Simulation summary

Task: estimate the r2SCAN with HSE06 band edges result for La replacing Sr (La_Sr) in Sr2MgGe2O7 melilite (at the chemical potential limit most favorable to the defect).
Answer: E_form at the VBM (q = +1) -3.50 eV and E_form at the VBM (q = -1) 6.21 eV

Task: estimate the HSE06 result for MgVO2 (C2/m).
Answer: ΔEf -2.7 eV per atom

Q: What does r2SCAN+rVV10 give for Y4Se3S2 (C2/m)?
A: The S-site Vzz is 0.34 ×10²¹ V/m², the quadrupole asymmetry parameter for sulfur is 0.72, the magnitude of the S quadrupole coupling constant is 0.577 MHz and the highest nuclear quadrupole resonance frequency of sulfur is 0.312 MHz.

Task: estimate the r²SCAN result for ScNbO3 (Pbca).
Answer: atomic volume 12 Å3/atom

Task: estimate the BEEF-vdW against the same mixture relaxed again result for LaNi6Ge4 (P-6m2) (compare: mixture).
Answer: formation energy from competing phases (BEEF-vdW) 11 meV atom⁻¹

Q: What does optB86b-vdW give for Ti2Ru2C3 (C2/m)?
A: The calculated electronic band gap is 0.0 eV.

Task: estimate the HSE06 result for ordered In0.5Al0.5S (Pnma) (remark: doubtful: it includes the strain energy of another functional's geometry).
Answer: ΔEf -0.8 eV per atom

Q: What does r²SCAN give for BaSrCaAs2 (Cmc21) (remark: without LO-TO splitting)?
A: The highest-frequency Γ mode without LO–TO splitting is 241 cm-1.